First-principles data

When cubic sodium hexafluorophosphate in Fm-3m, no. 225 (+4.5% biaxial strain in the (001) plane) is calculated with GGA-PBEsol, the lowest ω_opt(Γ) (< 0 if imaginary) is 25.00 1/cm.
We ran r²SCAN on orthorhombic Ca3H2Si in Pnma, no. 62 and found that its magnetic moment per atom is 0.00 μB/atom.
We ran GGA-PBEsol on NaCl-type strontium monosulfide (+2.4% uniaxial strain along [111]) and found that its hole effective mass (harmonic mean over directions) is 0.512 mₑ, its strain energy is 3.178 meV atom⁻¹ and its uniaxial stress (tension positive) is 1.675 GPa.
We ran PET-OMat-S (machine-learned potential) on rhombohedral Mo3W5 in R32, no. 155 and found that its Hill-averaged shear modulus GH is 116.0 GPa, its VRH Young's modulus is 303.1 GPa, its single-crystal elastic constant C11 is 406.6 GPa, its single-crystal elastic constant C12 is 172.2 GPa, its single-crystal elastic constant C13 is 204.1 GPa and its single-crystal elastic constant C33 is 374.3 GPa.
When the (111) facet of cubic Au5Ca in F-43m, no. 216 is calculated with r2SCAN+rVV10, the surface energy γ is 1.11 J/m2.
When cubic indium(II) telluride in Fm-3m, no. 225 (at 6 GPa) is calculated with GGA-PBEsol (remark: without LO-TO splitting), the ω_max(Γ) is 118 1/cm.
When cubic Au2MgSc in Fm-3m, no. 225 is calculated with MS2, the average DOS within approximately ±0.2 eV of the Fermi level is 0.471 states/eV per atom and the mean carrier speed at the Fermi energy is 7.939 10⁵ m/s.
When monoclinic LuMg2S3 in C2/m, no. 12 is calculated with r2SCAN, from the optical spectrum, the Drude plasma frequency is 3.48 eV.